Calculated properties

Crystal  Space group  Method  Result
Ti2TaZn2  I4/mmm  DFT-r2SCAN  volume per atom 16 A^3/atom
rhombohedral BiInBa₂O₆  No. 148  DFT-PBEsol  crystallographic density Dx 7.673 g cm⁻³; mean nearest-neighbour distance 2.231 Å; a-axis lattice constant 5.995 Å; cell length c 14.48 Å; average distance from the In site to its 6 nearest neighbors 2.154 Å